Au$_{3}$(AsF$_{6}$)$_{2}$F$_{6}$ (P2$_{1}$/c)
functional: r²SCAN+rVV10
E(VB) − E(VB−1) in the spin channel of the valence-band maximum: 0.55 eV

FeS$_{2}$I (C2/m), biaxially strained by +3% in the (001) plane
functional: r2SCAN
magnetic moment per atom: 0.00 μ_B/atom

WMo$_{2}$ (P-1)
functional: r2SCAN
imaginary dielectric function ε$_{2}$ (interband only) at 0.5 eV: 21
imaginary dielectric function ε$_{2}$ (interband only) at 0.75 eV: 23
imaginary dielectric function ε$_{2}$ (interband only) at 1 eV: 21
imaginary dielectric function ε$_{2}$ (interband only) at 1.25 eV: 19
imaginary dielectric function ε$_{2}$ (interband only) at 1.5 eV: 20
imaginary dielectric function ε$_{2}$ (interband only) at 2 eV: 30

LiGaAs$_{2}$O$_{7}$ (C2)
functional: r2SCAN
ΔE$_{hull}$: 0.0 meV atom⁻¹
cohesive energy: 4.41 eV/atom
ρ$_{calc}$: 4.52 g cm⁻³
measured: LiGaAs2O7 (monoclinic): density = 4.543 g/cm³ (X-ray density from lattice parameters)